{"formula": "film of hexagonal MoS2 (0001) on SiO2 (101) (P4_12_12)", "xc": "r²SCAN+rVV10", "work of separation [J/m2]": 0.42, "shortest film–substrate distance [angstrom]": 1.61, "interface dipole potential [eV]": -1.94}
{"formula": "film of GaAs (100) on MgF2 (100)", "xc": "r²SCAN+rVV10", "work of separation [J/m2]": 0.21, "shortest film–substrate distance [angstrom]": 2.29, "interface dipole potential [eV]": 0.05}
{"formula": "P4/nmm NaMgAs(001) on R-3m GeSb2Te4(0001)", "xc": "r²SCAN+rVV10", "work of separation [J/m2]": 0.32, "shortest film–substrate distance [angstrom]": 3.14}
{"formula": "film of CaS (100) on CoAsS (010)", "xc": "r²SCAN+rVV10", "work of separation [J/m2]": 0.800, "shortest film–substrate distance [angstrom]": 2.80, "interface dipole potential [eV]": -0.871}
{"formula": "P63mc PbI2(0001) [4H polytype] on P63/mmc MoSe2(0001)", "xc": "r²SCAN+rVV10", "work of separation [J/m2]": 0.230, "shortest film–substrate distance [angstrom]": 3.75, "interface dipole potential [eV]": -0.0562}
{"formula": "film of NbTe2 (20-1) on Hf2Te (100)", "xc": "r²SCAN+rVV10", "work of separation [J/m2]": 1.09, "shortest film–substrate distance [angstrom]": 2.83, "contact potential difference Φ(NbTe2) − Φ(Hf2Te) [eV]": 0.91}
{"formula": "LaAlO3 (11−20)/In (101) interface", "xc": "r²SCAN+rVV10", "remark": "this method failed a lab check: a work of adhesion's change between two substrates", "work of separation [J/m2]": 0.67, "W_adh (upper limit 2 × metal surface energy) [J/m2]": 0.67, "Young–Dupré contact angle [°]": 72}
{"formula": "film of SrBi2Ta2O9 (110) on rhombohedral MoS2 (0001)", "xc": "r²SCAN+rVV10", "work of separation [J/m2]": 0.33, "shortest film–substrate distance [angstrom]": 2.78, "interface dipole potential [eV]": 0.14}